1. Nb8TeS3 (I4mm): rVV10 unit-cell volume 471.3 Å³, number of formula units Z 2
2. 2H-ZnS: CHGNet 0.3.0+D3(BJ) (machine-learned potential) unit cell volume (Z = 2) 78.19 Å³
3. SnF4 (Fdd2): r²SCAN+rVV10 volume of the conventional unit cell 511.2 Å³, number of atoms in the cell 40
4. Si2CGe (Cm): GFN1-xTB (tight binding) conventional cell volume 302.3 Å³, number of atoms in the cell 16
5. Bi3SbSe3Te3 (Pm): PET-OMAD-S+D3(BJ) (machine-learned potential) cell volume V (10 atoms) 286.9 Å³
6. cesium silver iodide CsAg2I3 (Immm): M06-SX unit-cell volume (Z = 2) 470.5 Å³
7. tantalum aluminum carbide Ta3AlC4 (Cmmm): DFT-PBE volume of the unit cell 171.7 Å³, number of formula units Z 2
8. Sc-Ti-Ga compound ScTiGa (P4/nmm): DFT-r2SCAN conventional cell volume (Z = 2) 114.5 Å³
9. BaSi2 (P6/mmm): DFT-PBEsol unit-cell volume 72.43 Å³, number of atoms in the cell 3
10. ZnCu2GeSe2STe (P1): PET-MAD-S 1.6 (machine-learned potential) unit cell volume (8 atoms) 177.7 Å³
11. AgCO3 (C2/c): DFT-r2SCAN unit cell volume (20 atoms) 233.4 Å³, volume per atom 11.67 Å³
12. Nb-Au-Zn-Ni compound Nb2Au12ZnNi (I4/mmm): DFT-r2SCAN unit cell volume 544.4 Å³, number of formula units Z 2